Calculated properties

An Y_Ca-H_i pair in fluorite CaF2 was studied in r²SCAN (remark: the host may rearrange around Y_Ca–H_i(-1)), where its binding energy (positive if they attract) (Y_Ca(0) + H_i(-1) → Y_Ca–H_i(-1)) equals 0.62 eV. Within PBE0, a Ge_In-N_O pair in bixbyite In2O3 (remark: the host may rearrange around Ge_In–N_O(+5); Ge_In–N_O(+5) may not be converged) is found to have a binding energy (positive if they attract) (Ge_In(+1) + N_O(+4) → Ge_In–N_O(+5)) of -0.92 eV. F on O's site next to a vacancy of Si in HfSiO4 (I41/amd) was studied in PBE0 (remark: F_O–v_Si can rearrange into a lower defect; v_Si(-4) may not be converged; v_Si can rearrange into a lower defect), where its binding energy (positive if they attract) (F_O(+1) + v_Si(-4) → F_O–v_Si(-3)) equals 3.44 eV. A N_Si-F_i pair in diamond cubic Si (No. 227) was studied in HSE, where its binding energy (positive if they attract) (Fermi level at the valence band's top) equals 0.83 eV, its binding energy (positive if they attract) (Fermi level at mid-gap) equals 1.87 eV, its binding energy (positive if they attract) (Fermi level at the conduction band's bottom) equals 1.55 eV and its binding energy (positive if they attract) (between neutral defects) equals 2.44 eV. A C_N-C_N pair in BN (No. 216) was studied in r²SCAN, where its binding energy (positive if they attract) (C_N(0) + C_N(+1) → C_N–C_N(+1)) equals 1.10 eV, its binding energy (positive if they attract) (C_N(0) + C_N(0) → C_N–C_N(0)) equals 1.12 eV, its binding energy (positive if they attract) (C_N(-1) + C_N(0) → C_N–C_N(-1)) equals 0.58 eV and its binding energy (positive if they attract) (C_N(-1) + C_N(-1) → C_N–C_N(-2)) equals -0.81 eV. Within HSE, a C_O-La_Zr pair in monoclinic O2Zr is found to have a binding energy (positive if they attract) (C_O(+1) + La_Zr(-1) → C_O–La_Zr(0)) of 0.89 eV, a binding energy (positive if they attract) (C_O(0) + La_Zr(-1) → C_O–La_Zr(-1)) of 0.65 eV and a binding energy (positive if they attract) (C_O(-2) + La_Zr(-1) → C_O–La_Zr(-3)) of -0.81 eV. Within HSE, a Se_As-V_As pair in ZB AsGa (remark: Se_As–v_As can rearrange into a lower defect; v_As can rearrange into a lower defect) is found to have a binding energy (positive if they attract) (Fermi level at the valence band's top) of -0.20 eV. Within HSE, a S_O-Li_i pair in beta-Ga2O3 (No. 12) (remark: S_O–Li_i(+5) may not be converged; S_O(+4) may not be converged; the host may rearrange around S_O(+4)) is found to have a binding energy (positive if they attract) (Fermi level at the host's own trapped hole's level) of -1.05 eV. A Hf_Al-Zn_Al pair in w-AlN was studied in PBE0, where its binding energy (positive if they attract) (Hf_Al(+1) + Zn_Al(0) → Hf_Al–Zn_Al(+1)) equals 0.16 eV, its binding energy (positive if they attract) (Hf_Al(+1) + Zn_Al(-1) → Hf_Al–Zn_Al(0)) equals 0.65 eV and its binding energy (positive if they attract) (Hf_Al(0) + Zn_Al(-1) → Hf_Al–Zn_Al(-1)) equals 0.21 eV. Li on Zn's site next to N on O's site in wurtzite ZnO (P63mc) was studied in r²SCAN (remark: Li_Zn probably holds its hole too weakly here), where its binding energy (positive if they attract) (Li_Zn(-1) + N_O(0) → Li_Zn–N_O(-1)) equals 0.11 eV. A V_Ga-H_i pair in cubic GaSb was studied in r²SCAN, where its binding energy (positive if they attract) (v_Ga(-3) + H_i(+1) → v_Ga–H_i(-2)) equals 1.49 eV. Within HSE, an Al_Zr-Ti_Hf pair in HfO4Zr (No. 7) (an ordered alloy) (remark: the host may rearrange around Al_Zr–Ti_Hf(+1)) is found to have a binding energy (positive if they attract) (Al_Zr(0) + Ti_Hf(+1) → Al_Zr–Ti_Hf(+1)) of 0.22 eV.